MgHg5SSe5 (Cm)
functional: DFT-PBEsol
volume of the unit cell (Z = 2): 618.7 Å³

NiPtF2 (R-3m)
functional: r2SCAN+rVV10
volume of the unit cell (hexagonal axes): 170.0 Å³
number of atoms in the cell: 12

Pd3Ag3Sn2 (Pmm2)
functional: SevenNet-l3i5 (machine-learned potential)
unit-cell volume: 141.4 Å³
number of atoms in the cell: 8
volume per atom: 17.68 Å³

Sr4Be4Ge19 (I-43m)
functional: DFT (r2SCAN)
volume of the conventional unit cell: 1109 Å³
number of formula units Z: 2

Cd2ZnS3 (Pmn2_1)
functional: hybrid DFT (HSE06)
conventional cell volume (Z = 2): 282.1 Å³

Cs5CuBi2 (R-3m)
functional: PET-OMat-S (machine-learned potential)
unit-cell volume (hexagonal axes): 1167 Å³
number of atoms in the cell: 24

NiSnS2 (P-3m1)
functional: DFT-PBEsol
cell volume: 68.83 Å³
number of formula units Z: 1

BaCaAu2Sb2 (C2/m)
functional: DFT (r2SCAN)
cell volume V (12 atoms): 338.3 Å³